Cs2HfF6 in #164; PBE+D3; ΔHf -3.5 eV atom⁻¹
ThNi2Rh3 in #191; DFT-r2SCAN; ΔHf -0.5 eV atom⁻¹
MnPd4Pt4 in #139; DFT-r2SCAN; ΔHf -0.2 eV atom⁻¹
La2ZnNiS6 in P-1; r²SCAN+rVV10; ΔHf -1.5 eV atom⁻¹
orthorhombic LaTaO4; DFT-r2SCAN; ΔHf -3.6 eV atom⁻¹
MgSnSi2O6 in #148, R3 configuration, 75% heteroatomic pairs; r²SCAN+rVV10; ΔHf -2.6 eV atom⁻¹
YTiSi3 in #194; DFT-r2SCAN; ΔHf -0.6 eV atom⁻¹
Sc3CoGa5 in Amm2; DFT-r2SCAN; ΔHf -0.6 eV atom⁻¹